Computed values

| Formula | Space group | System | Functional | Average frequency-normalised phonon broadening at room temperature from r2SCAN+U Boltzmann transport calculations [%] | Wave-like tunneling fraction of the lattice thermal conductivity at room temperature from the Boltzmann transport equation with r2SCAN+U [%] |
|---|---|---|---|---|---|
| ZnNiO2 | R-3m | temperature: 300 | Boltzmann equation in r2SCAN+U | 3.50 | 2.76 |